Calculated properties

Crystal & Space group & Functional & Result \\
\hline
BSnY3 & Pm-3m, no. 221 & PBEsol & shear modulus G 54 GPa; E-modulus 129 GPa \\
Au2BaGeSe4 & I222, no. 23 & r2SCAN+rVV10 & shear modulus G 10.4 GPa; E-modulus 28.4 GPa; transverse contraction ratio 0.36; crystal density 6.94 g/cm^3; hydrostatic bulk modulus 32.5 GPa; universal elastic anisotropy index 2.0 \\
O20SnTi9 & C2/m, no. 12 & r2SCAN & shear modulus G 102 GPa; E-modulus 262 GPa; transverse contraction ratio 0.28; crystal density 4.54 g/cm^3; hydrostatic bulk modulus 195 GPa; universal elastic anisotropy index 1.1 \\
ErGeIr & Pnma, no. 62 & r2SCAN & shear modulus G 73.6 GPa; E-modulus 190 GPa; transverse contraction ratio 0.29; crystal density 13.1 g/cm^3; hydrostatic bulk modulus 151 GPa; universal elastic anisotropy index 0.30 \\
Mn2FeGe & P4/mmm & r2SCAN & shear modulus G 60.2 GPa; E-modulus 152 GPa; transverse contraction ratio 0.26; crystal density 7.53 g/cm^3; hydrostatic bulk modulus 108 GPa; universal elastic anisotropy index 1.5 \\
LiAu3 & Pm-3m & r2SCAN & shear modulus G 23.6 GPa; E-modulus 66.1 GPa; transverse contraction ratio 0.40; crystal density 15.2 g/cm^3; hydrostatic bulk modulus 114 GPa; universal elastic anisotropy index 0.67 \\
FeMnTiV & F-43m, no. 216 & r2SCAN & shear modulus G 59 GPa; E-modulus 144 GPa \\
Ba5O14Ta4 & Amm2, no. 38 & r2SCAN & shear modulus G 55 GPa; E-modulus 146 GPa \\
C2FeTb & Amm2, no. 38 & r2SCAN & shear modulus G 95.8 GPa; E-modulus 238 GPa; transverse contraction ratio 0.24; crystal density 7.92 g/cm^3; hydrostatic bulk modulus 149 GPa; universal elastic anisotropy index 0.40 \\
Ca3Fe2O12Re2 & P1, no. 1 & r2SCAN & shear modulus G 77 GPa; E-modulus 198 GPa \\
Ti2Fe2RhPtAl2 & P-4m2 & r2SCAN & shear modulus G 83.5 GPa; E-modulus 216 GPa; transverse contraction ratio 0.29; crystal density 8.61 g/cm^3; hydrostatic bulk modulus 176 GPa; universal elastic anisotropy index 0.82 \\
C12H32Cl2CuN4O8 & P-1, no. 2 & r2SCAN+rVV10 & shear modulus G 4.4 GPa; E-modulus 11.8 GPa; transverse contraction ratio 0.35; crystal density 1.64 g/cm^3; hydrostatic bulk modulus 12.7 GPa; universal elastic anisotropy index 2.4 \\
Mg3CuAl3Si2 & P-62m & r2SCAN & shear modulus G 52.7 GPa; E-modulus 130 GPa; transverse contraction ratio 0.24; crystal density 3.00 g/cm^3; hydrostatic bulk modulus 82.9 GPa; universal elastic anisotropy index 0.05 \\
HgMgP4Sn2 & I-4, no. 82 & r2SCAN+rVV10 & shear modulus G 30 GPa; E-modulus 79 GPa \\
InRu2Ta & Fm-3m, no. 225 & r2SCAN & shear modulus G 124 GPa; E-modulus 317 GPa; transverse contraction ratio 0.28; crystal density 13 g/cm^3; hydrostatic bulk modulus 242 GPa; universal elastic anisotropy index 0.02 \\
BaBiCu2Sb & P4/nmm, no. 129 & r2SCAN+rVV10 & shear modulus G 28.6 GPa; E-modulus 74.5 GPa; transverse contraction ratio 0.30; crystal density 8.17 g/cm^3; hydrostatic bulk modulus 62.9 GPa; universal elastic anisotropy index 0.25 \\
Ac2Ce2O7 & Fd-3m, no. 227 & r2SCAN+rVV10 & shear modulus G 64 GPa; E-modulus 165 GPa \\
LuN3Re & Pnma, no. 62 & r2SCAN & shear modulus G 142.6 GPa; E-modulus 365 GPa \\
Y3AlN2 & P63/mmc & r2SCAN & shear modulus G 73.8 GPa; E-modulus 181 GPa; transverse contraction ratio 0.22; crystal density 4.84 g/cm^3; hydrostatic bulk modulus 109 GPa; universal elastic anisotropy index 0.01 \\
Ca2PtIn8 & P4/mmm & r2SCAN & shear modulus G 27.2 GPa; E-modulus 69.9 GPa; transverse contraction ratio 0.29; crystal density 7.39 g/cm^3; hydrostatic bulk modulus 54.3 GPa; universal elastic anisotropy index 0.08 \\
HgGaSbTe & Pmn21 & r2SCAN+rVV10 & shear modulus G 21 GPa; E-modulus 54 GPa \\
AsAuZr4 & P4/mcc, no. 124 & r2SCAN & shear modulus G 59.1 GPa; E-modulus 154 GPa; transverse contraction ratio 0.30; crystal density 8.60 g/cm^3; hydrostatic bulk modulus 129 GPa; universal elastic anisotropy index 0.28 \\
Fe2NbS3 & P2_1/m, no. 11 & r2SCAN+rVV10 & shear modulus G 22.1 GPa; E-modulus 54.9 GPa; transverse contraction ratio 0.24; crystal density 4.54 g/cm^3; hydrostatic bulk modulus 28.1 GPa; universal elastic anisotropy index 6.9 \\
Mg31NiO32 & Pm-3m & r2SCAN+U & shear modulus G 134 GPa; E-modulus 318 GPa; transverse contraction ratio 0.18; crystal density 3.70 g/cm^3; hydrostatic bulk modulus 168 GPa; universal elastic anisotropy index 0.15 \\